DFT results

CdZnO2 (Pmn21); r²SCAN; density ρ: 6.34 g/cc; energy above the lowest-energy combination of other phases: 59 meV per atom; crystal binding energy relative to isolated atoms: 3.44 eV per atom
Li2CuO2 (Immm); r2SCAN+U+rVV10; density ρ: 3.78 g/cc; energy above the lowest-energy combination of other phases: -44 meV per atom; vs experimental value: density = 3.68 g/cm³ (single crystal, X-ray diffraction)
Ba2RhPdB2N2 (P-4m2); r²SCAN; density ρ: 6.87 g/cc; crystal binding energy relative to isolated atoms: 5.30 eV per atom; DOS(EF): 0.127 per eV per atom
Zn0.63Sn0.22In0.15O1.295 glass; r2SCAN+rVV10 (remark: a learned potential made the glass); density ρ: 6.08 g/cc
YNb3O6 (P63/mcm); r²SCAN; density ρ: 6.03 g/cc; energy above the lowest-energy combination of other phases: -27 meV per atom; crystal binding energy relative to isolated atoms: 7.04 eV per atom
TiNbSi (I4mm); r²SCAN; density ρ: 5.893 g/cc; mean nearest-neighbour distance: 2.725 Å; unit cell dimension a: 3.352 Å; unit-cell parameter c: 8.472 Å; mean bond length between the Si site and its 12 nearest neighbours: 2.860 Å
Ta3NbS8 (Imm2); vdW-DF-cx; density ρ: 6.60 g/cc; energy above the lowest-energy combination of other phases: 2 meV per atom; DOS(EF): 0.77 per eV per atom
CaAu2SnS4 (I222); r2SCAN+rVV10 (remark: elastically unstable); density ρ: 5.81 g/cc
La5Si3O13 (P63/m); r²SCAN; density ρ: 5.47 g/cc; energy above the lowest-energy combination of other phases: 49 meV per atom; crystal binding energy relative to isolated atoms: 6.86 eV per atom
LiV15C8 (Cm); r²SCAN; density ρ: 5.56 g/cc; energy above the lowest-energy combination of other phases: 108 meV per atom; crystal binding energy relative to isolated atoms: 5.97 eV per atom; DOS(EF): 0.51 per eV per atom
ordered Zr0.5Ti0.5Si0.5Ge0.5 (Pmm2), (2+2) SL; GGA-PBEsol; density ρ: 6.065 g/cc; mean nearest-neighbour distance: 2.686 Å; unit cell dimension a: 3.850 Å; lattice parameter b: 4.489 Å; unit-cell parameter c: 7.599 Å; average distance from Ge to its 12 nearest neighbors: 2.879 Å
Cu3Au-type ZrPt3, +1.5% (001) biaxial strain; r²SCAN; density ρ: 17.02 g/cc; mean nearest-neighbour distance: 2.844 Å; distance from platinum to the closest atom in its first coordination shell: 2.844 Å; longest Pt bond length in the first coordination shell: 2.887 Å; strain along the (001) plane normal: -1.512 %
CaGaO(BO3) (Ccc2); r²SCAN; density ρ: 3.26 g/cc; energy above the lowest-energy combination of other phases: 12 meV per atom; crystal binding energy relative to isolated atoms: 5.89 eV per atom
Cs3K7Zn4Sn4Te17 (R3m); r2SCAN+rVV10; density ρ: 4.26 g/cc; energy above the lowest-energy combination of other phases: 26 meV per atom; crystal binding energy relative to isolated atoms: 2.86 eV per atom
V2Au (I4/mmm); r²SCAN; density ρ: 11.30 g/cc; mean nearest-neighbour distance: 2.624 Å; unit cell dimension a: 2.624 Å; unit-cell parameter c: 12.76 Å; mean bond length between the V site and its 12 nearest neighbours: 2.743 Å
BaTi(PO4)2 (C2/m); r2SCAN+rVV10; density ρ: 3.82 g/cc; energy above the lowest-energy combination of other phases: -33 meV per atom; crystal binding energy relative to isolated atoms: 6.08 eV per atom
Sr2OsGa (R3m); r²SCAN; density ρ: 5.442 g/cc; mean nearest-neighbour distance: 2.857 Å; unit cell dimension a: 4.287 Å; mean bond length between the Os site and its 3 nearest neighbours: 2.475 Å
beta-Li2TiO3 (C2/c); r²SCAN; density ρ: 3.46 g/cc; energy above the lowest-energy combination of other phases: -58 meV per atom; crystal binding energy relative to isolated atoms: 5.59 eV per atom; vs experimental value: density = 3.42 g/cm³
ZnB4Sb3 (P1); r2SCAN+rVV10; density ρ: 5.61 g/cc; energy above the lowest-energy combination of other phases: 39 meV per atom; crystal binding energy relative to isolated atoms: 4.39 eV per atom; DOS(EF): 0.04 per eV per atom
Hf0.51Si0.37Al0.12O1.94 glass; r2SCAN+rVV10 (remark: a learned potential made the glass); density ρ: 6.141 g/cc; elastic modulus: 105.918 GPa; average coordination number of the cations: 5.173; bond length averaged over all bonds: 1.930 Å; formation energy E_f: -3.354 eV per atom
HfSi (hafnium monosilicide) (I4/mmm); r²SCAN; density ρ: 8.72 g/cc; crystal binding energy relative to isolated atoms: 5.78 eV per atom; DOS(EF): 0.40 per eV per atom; vs experimental value: HfSi (FeB type, Pnma): density = 10.27 g/cm³
CSi5 (P-3m1); r²SCAN; density ρ: 2.362 g/cc; mean nearest-neighbour distance: 2.163 Å; unit cell dimension a: 3.728 Å; unit-cell parameter c: 17.81 Å; mean bond length between the C site and its 4 nearest neighbours: 2.119 Å
Ta3V7Si6 (P-62m); r²SCAN; density ρ: 7.97 g/cc
ordered Mg0.5Cd0.5GeP2 (I-4); r²SCAN; density ρ: 3.79 g/cc; energy above the lowest-energy combination of other phases: 0 meV per atom; crystal binding energy relative to isolated atoms: 3.30 eV per atom
amorphous Sb13Ge9S55.4Te22.6; a learned potential; density ρ: 3.881 g/cc; number density: 33.875 atoms/nm³
Si0.94Sc0.06O1.97 glass; a learned potential; density ρ: 2.231 g/cc; number density: 65.833 atoms/nm³; average coordination number of the cations: 4.048
amorphous Ga8Se62S30; r2SCAN+rVV10 (remark: a learned potential made the glass); density ρ: 3.694 g/cc; elastic modulus: 13.692 GPa; average CN: 2.210; bond length averaged over all bonds: 2.297 Å; formation energy E_f: -0.030 eV per atom
Mn13V2O30 (R-3); r2SCAN+U+rVV10; density ρ: 4.00 g/cc; energy above the lowest-energy combination of other phases: 99 meV per atom
Y0.39Si0.37Sr0.24O1.565 glass; a learned potential; density ρ: 4.099 g/cc; number density: 69.471 atoms/nm³; average coordination number of the cations: 5.759
amorphous Ti37La36Hf27 oxide; r2SCAN+rVV10 (remark: a learned potential made the glass); density ρ: 6.31 g/cc
Sb46Te54 glass; r2SCAN+rVV10 (remark: a learned potential made the glass); density ρ: 5.893 g/cc; elastic modulus: 20.365 GPa; average CN: 2.747; bond length averaged over all bonds: 2.906 Å; formation energy E_f: 0.017 eV per atom
Sr2AlSbS5 (Cmc21); r²SCAN; density ρ: 3.69 g/cc